r2SCAN run on hexagonal Sr3MgH8 (space group P6_3mc, #186) finished: formation energy per atom = -0.5 eV per atom
r2SCAN+U run on monoclinic Cr2(PO4)(P2O7) (space group C2/c, #15), at a temperature of 600 K finished: phonon thermal conductivity in the a direction inside one 100 nm grain = 2.0 W/(m·K), κL along b in a single 100 nm grain = 2.0 W/(m·K), intragrain lattice thermal conductivity along c for a grain size of 100 nm = 2.7 W/(m·K)
PBEsol run on tetragonal FeCo2Ge (space group P4/mmm, #123), (001) biaxial strain, ε = -1.6% finished: lattice parameter a = 3.867 Å, c = 3.005 Å, density ρ = 9.100 g/cm^3, average nearest-neighbour interatomic distance = 2.449 Å, shortest Ge nearest-neighbour distance = 2.449 Å, longest Ge bond length in the first coordination shell = 2.449 Å
AFQMC on cohesion (with the RPA's size correction) run on trigonal Be5BO5N (space group P3m1, #156) finished: AFQMC atomization energy per atom = 6.22 eV per atom, ratio of the correlation contribution to the total cohesive energy = 25 %